According to r2SCAN+rVV10, Lu₂ZnSe₄ (P6₃mc) has a cell volume (Z = 4) of 711.8 Å³ and a volume per atom of 25.42 Å³.
According to hybrid DFT (HSE06), Rb₂CdZnF₆ (Fm-3m) has a cell volume of 629.7 Å³ and a number of formula units Z of 4.
At the r2SCAN+rVV10 level, Ac2SnTe (I41/amd) shows a cell volume of 621.4 Å³ and a number of formula units Z of 4.
At the hybrid DFT (HSE06) level, RbNa₂BN₂ (I4/mmm) shows a cell volume of 190.5 Å³, a number of atoms in the cell of 12 and a volume per atom of 15.88 Å³.
At the DFT (r2SCAN) level, ZnCm₂TiO₆ (P2₁/c) shows a cell volume of 239.4 Å³ and a number of atoms in the cell of 20.
At the SevenNet-0 (machine-learned potential) level, KLaS₂ (R-3m) shows a cell volume (hexagonal axes, Z = 3) of 352.7 Å³ and a volume per atom of 29.39 Å³.
At the DFT (r2SCAN) level, CdS (Pm-3n) shows a cell volume of 377.9 Å³ and a number of formula units Z of 6.
According to LDA+U, TaSbO5 (I4mm) has a cell volume of 256.5 Å³ and a number of atoms in the cell of 14.
According to DFT (PBE), ScCr₄Mn (P-3m1) has a cell volume of 162.5 Å³ and a number of atoms in the cell of 12.
At the PET-OMat-S (machine-learned potential) level, GeGaSbTe4 (I-4m2) shows a cell volume of 433.1 Å³, a number of formula units Z of 2 and a volume per atom of 30.94 Å³.
At the rVV10 level, TiSn3SSe7 (P3m1) shows a cell volume of 307.1 Å³ and a number of atoms in the cell of 12.
According to r2SCAN+rVV10, AuBi (Pmma) has a cell volume (Z = 4) of 196.7 Å³.
At the DFT (PBEsol) level, Co₂Ni₃Si₁₀ (I4/mmm) shows a cell volume (Z = 2) of 380.6 Å³ and a volume per atom of 12.69 Å³.
At the HSE12s level, In4GaSb5 (Imm2) shows a cell volume of 673.9 Å³ and a number of atoms in the cell of 20.
At the DFT (r2SCAN) level, Ca₄ZrNb₃N₈ (R-3m) shows a cell volume (hexagonal axes, Z = 3) of 593.3 Å³.
At the rev-vdW-DF2 level, Ag₃BiCl₇ (Cm) shows a cell volume (22 atoms) of 584.3 Å³ and a volume per atom of 26.56 Å³.
According to DFT (r2SCAN), YScAl (P6₃/mmc) has a cell volume of 144.5 Å³ and a number of atoms in the cell of 6.
At the DFT (r2SCAN) level, cubic perovskite KFeF₃ shows a cell volume of 69.20 Å³ and a number of formula units Z of 1.
According to DFT (r2SCAN), orthorhombic MgSiN₂ has a cell volume (Z = 4) of 169.6 Å³.
At the DFT (PBEsol) level, Mo3C (Pnma) shows a cell volume of 201.4 Å³ and a number of atoms in the cell of 16.
At the DFT (r2SCAN) level, Cs₂KScF₆ (Fm-3m) shows a cell volume (40 atoms) of 772.4 Å³.
According to DFT (r2SCAN), BaIrGeO6 (P312) (remark: not the ground state) has a cell volume (Z = 1) of 131.3 Å³ and a volume per atom of 14.59 Å³.
At the r2SCAN+rVV10 level, TlSO2Br (Pmmn) shows a cell volume of 226.2 Å³ and a number of formula units Z of 2.
According to DFT (r2SCAN), Na₂BaZrS₄ (I-42d) has a cell volume of 834.6 Å³, a number of atoms in the cell of 32 and a volume per atom of 26.08 Å³.